Computed values

[hybrid DFT (HSE06)] BeCN2 in Cc: calculated E_gap = 1.9 eV
[r²SCAN+U+rVV10] Fe(OH)Cl in P21/c: calculated E_gap = 3.4 eV
[M06-HF] NaLiIn2Te4 in I-4: calculated E_gap = 6.7 eV
[hybrid DFT (HSE06)] TiNb2N3 in P-6m2, (11-20) slab, film thickness 7.3 Å: calculated E_gap = 0.0 eV
[DFT (r2SCAN)] Sr2Ga3Al5 in P-4m2: calculated E_gap = 0.0 eV
[hybrid DFT (HSE06)] CdSn4Se5 in I4/m: calculated E_gap = 0.3 eV
[hybrid DFT (HSE06)] rhombohedral B4C in R-3m: calculated E_gap = 2.5 eV; vs measured: band gap = 2.09 eV (boron carbide, exact stoichiometry not stated; later revised value)
[DFT (r2SCAN)] Ta2MoN5 in P-1: calculated E_gap = 0.0 eV
[SCAN0] ZnGaF5 in Immm, +3% [100] uniaxial strain: calculated E_gap = 7.5 eV
[hybrid DFT (HSE06)] PtAl7 in Fm-3m: calculated E_gap = 0.0 eV
[GW (G0W0@HSE06)] BaPtI6 in C2/c: calculated E_gap = 2.3 eV
[r²SCAN+rVV10] Rb2Hg2SnI4 in I4/mmm: calculated E_gap = 0.0 eV
[r²SCAN+rVV10] AcIrO3 in Pnma: calculated E_gap = 1.2 eV
[hybrid DFT (HSE06)] cubic antiperovskite Ca3SnO: calculated E_gap = 0.4 eV
[optB86b-vdW] HfMo2O8 in P-3m1: calculated E_gap = 3.3 eV
[hybrid DFT (HSE06)] Hf2SnSiO8 in Cmm2: calculated E_gap = 4.8 eV
[hybrid DFT (HSE06)] Y3ZnGa2 in P4/mmm, (110) surface, 5.0 Å film: calculated E_gap = 0.0 eV
[DD-RSH-CAM] alpha-lithium boron nitride, at 5 gigapascals: calculated E_gap = 5.8 eV
[GW (G0W0@PBE)] BaPd2S4 in P21/m, biaxially strained by +1.6% in the (001) plane: calculated E_gap = 1.6 eV
[hybrid DFT (HSE06)] Na4HClBr2 in P2/m: calculated E_gap = 5.0 eV
[hybrid DFT (HSE06)] Li2MnN2 in P-3m1: calculated E_gap = 2.1 eV
[hybrid DFT (HSE06)] BiAsTe in Pnma: calculated E_gap = 0.5 eV
[DFT (r2SCAN)] MgAgZn4 in F-43m: calculated E_gap = 0.0 eV
[hybrid DFT (HSE06)] LaCuAs in P63/mmc: calculated E_gap = 0.0 eV
[hybrid DFT (HSE06)] Sr2MgS3 in Pnma: calculated E_gap = 3.5 eV
[hybrid DFT (HSE06)] BaPtAl2 in R3m, (11-20) surface, 6.5 Å film: calculated E_gap = 0.0 eV
[DD-r²SCANH] C3H3BrO2 in Cmc21: calculated E_gap = 5.8 eV
[hybrid DFT (HSE06)] Ca3In2S4 in P-3m1: calculated E_gap = 1.1 eV
[DD-r²SCANH with spin-orbit coupling] ZnBeTe2 in P-4m2: calculated E_gap = 2.5 eV
[r²SCAN+rVV10] PbCd3Se3Te in Pmm2, biaxially strained by -1.5% in the (010) plane: calculated E_gap = 1.7 eV
[PBEsol+DMFT] NiPtH6 in R-3: calculated E_gap = 0.0 eV
[hybrid DFT (HSE06)] BaCaCoN2 in C2/m: calculated E_gap = 1.6 eV